Q: What does HSE06 give for cubic ScSrBaAsO₆ [F4̄3m]?
A: The volume of the unit cell is 493.3 Å³ and the number of formula units Z is 4.